When PdIn5 [P4/mmm] is calculated with DFT-LDA, the cell volume (6 atoms) is 143.9 Å³.
When elpasolite Cs2NaLuF6 is calculated with SG4, the unit cell volume (40 atoms) is 733.3 Å³.
When Hf3Ti3Mo2N4 [C2] is calculated with PET-OMAD-S (machine-learned potential), the cell volume is 318.7 Å³ and the number of atoms in the cell is 24.
When La2Zn3Ge [Pmm2] is calculated with DFT (PBEsol), the unit cell volume is 135.0 Å³, the number of atoms in the cell is 6 and the volume per atom is 22.51 Å³.
When Rb2KAuO2 [Pnnm] is calculated with r²SCAN+rVV10, the conventional cell volume is 279.0 Å³ and the number of formula units Z is 2.
We ran r2SCAN meta-GGA on TiNb2Mo5 [I4/mmm] and found that its conventional cell volume (Z = 2) is 258.4 Å³.
When Sr2Ni3Si2 [Pmma] is calculated with r2SCAN meta-GGA, the cell volume is 265.7 Å³ and the number of atoms in the cell is 14.
When LuGaC [P21/m] is calculated with HSE06 hybrid DFT, the volume of the conventional unit cell (Z = 2) is 91.44 Å³.
When SrNiLiGa [R3m] is calculated with DFT (PBEsol), the cell volume (hexagonal axes) is 243.5 Å³, the number of formula units Z is 3 and the volume per atom is 20.29 Å³.
When Mg6As [Cmcm] is calculated with r2SCAN meta-GGA, the unit-cell volume (Z = 12) is 1924 Å³.
We ran r2SCAN meta-GGA on HgGeTeO6 [P312] and found that its cell volume (9 atoms) is 111.5 Å³.
When TaGe2 [P4/nmm] is calculated with r2SCAN meta-GGA, the unit cell volume (6 atoms) is 101.3 Å³.
We ran r2SCAN meta-GGA on Ca3NbO5 [P63/mmc] and found that its volume of the conventional unit cell is 256.5 Å³, its number of atoms in the cell is 18 and its volume per atom is 14.25 Å³.
When Hg3As2Cl2 [P-1] is calculated with r²SCAN+D3(BJ), the unit cell volume (7 atoms) is 200.6 Å³.
When MgCdSe2 [I-42d] is calculated with PBE+D3, the cell volume is 442.3 Å³ and the number of formula units Z is 4.
We ran PET-OMAD-S+D3(BJ) (machine-learned potential) on Sc5AlN6 [C2/m] and found that its cell volume V is 250.3 Å³ and its number of atoms in the cell is 24.
We ran HSE06+D3 on YBr3 [C2/m] and found that its cell volume (16 atoms) is 584.9 Å³.
When ordered Cd0.5Zn0.5S [P3m1] is calculated with DFT (PBE), the conventional cell volume is 368.9 Å³, the number of atoms in the cell is 16 and the volume per atom is 23.06 Å³.
We ran r2SCAN meta-GGA on Ba7Ca8AgO16 [Pm] and found that its volume of the conventional unit cell (32 atoms) is 556.8 Å³.
When CoWP [Pnma] is calculated with r2SCAN meta-GGA, the cell volume (12 atoms) is 143.5 Å³.
When Pb3FeSb8O24 [P-31m] is calculated with r²SCAN+U+rVV10, the conventional cell volume (36 atoms) is 498.2 Å³.
When ScTi5N6 [C2/m] is calculated with r2SCAN meta-GGA, the unit cell volume is 233.8 Å³, the number of atoms in the cell is 24 and the volume per atom is 9.740 Å³.
We ran r²SCAN+rVV10 on Cs3SbSe3 [P213] and found that its unit cell volume is 1175 Å³, its number of atoms in the cell is 28 and its volume per atom is 41.96 Å³.
When CuSnZn2O4 [Imm2] is calculated with DFT-LDA, the cell volume V (Z = 2) is 225.5 Å³ and the volume per atom is 14.09 Å³.